Computed values

Compound & Symmetry & Functional & Remark & Energy ħω_pl of the lowest plasma resonance (highest-conductivity or mean polarisation) [eV] \\
\hline
Pd5 Se8 & #216 & r2SCAN, for the best-conducting or the mean polarisation & above a zero of ε1 at 0.19 eV that is too damped to count & 19.13 \\
Sm2Co3Ga9 & Cmcm & r2SCAN, for the best-conducting or the mean polarisation & above a zero of ε1 at 0.84 eV that is too damped to count & 15.47 \\
Hf3 N4 Ti1 & #166 & r2SCAN, for the best-conducting or the mean polarisation & - & 3.35 \\
La1 O4 Pt2 & #131 & r2SCAN, for the best-conducting or the mean polarisation & - & 2.00 \\